Calculated properties

PET-OMat-S (machine-learned potential) predicts that HfTiCoIn (P4mm, No. 99) has a lowest optical phonon at the zone centre (negative if imaginary) of 80.55 cm⁻¹.
r2SCAN+rVV10 gives Sr3CaSe4 (Cmmm) a volume of 29.2 Å³ per atom.
HSE06 predicts that Cs<sub>2</sub>CdNiF<sub>6</sub> (Fm-3m, No. 225) has a sizes of the largest moments within atomic spheres (Ni) of 1.77 μB.
r²SCAN predicts that Mg<sub>4</sub>InBi (P4/mmm, No. 123) has a mean Bader charge (Mg) of 1.47 e, a mean Bader charge (In) of -3.42 e and a mean Bader charge (Bi) of -2.47 e.
r²SCAN predicts that Pd<sub>5</sub>Cu<sub>2</sub>Ag (I4/mmm, No. 139) has an elastic constant (C11) of 264 GPa, an elastic constant (C12) of 95.8 GPa, an elastic constant (C13) of 146 GPa, an elastic constant (C33) of 209 GPa, an elastic constant (C44) of 76.4 GPa and an elastic constant (C66) of 27.9 GPa.
r2SCAN shifted to the HSE06 gap predicts that CsCN<sub>5</sub> (P2<sub>1</sub>/c, No. 14) has a refractive index at long wavelengths of 1.79, an electronic permittivity of 3.19, a refractive index at 589 nm of 1.86, a birefringence at long wavelengths of 0.142, a birefringence at 589 nm of 0.207 and a Abbe number of 13.
r²SCAN predicts that La<sub>4</sub>MgNi (F-43m, No. 216) has an interband ε2 (3 eV) of 11 and an interband ε2 (5 eV) of 3.6.
r2SCAN+rVV10 predicts that a-SiO<sub>2</sub>-BaO (38 mol% BaO, balance SiO<sub>2</sub>) (remark: a learned potential made the glass; this method failed its lab check; its conductivities tend to be low) has a Allen-Feldman thermal conductivity (600 K) of 0.614 W/(m K).
r2SCAN+rVV10 gives CaCuSb (P63/mmc) a shear modulus of 41.1 GPa and a Young's modulus of 101 GPa.
HSE06 predicts that HfSe<sub>3</sub> (P2<sub>1</sub>/m, No. 11) has a theoretical band gap of 0.57 eV. Measurements on it find an optical gap of 1.02 eV (ZrSe3 type, diffuse reflectance spectroscopy).
HSE06 with spin–orbit coupling predicts that holes in Ag<sub>2</sub>CdSiTe<sub>4</sub> (I-42m, No. 121) has a highest power factor over relaxation time (with a coefficient of at least 100 microvolt per K, 300 K) of 5.1 ×10¹⁰ W/(m K² s) and a highest power factor over relaxation time (with a coefficient of at least 100 microvolt per K, 600 K) of 23 ×10¹⁰ W/(m K² s).
r2SCAN+U gives SrLaTi2O6 (Pc) a hole mass (at 13° from the normal to the ab plane) of 1.6 m_e, a hole mass (at 13° from a) of 3.2 m_e and a hole mass (along b) of 3.2 m_e.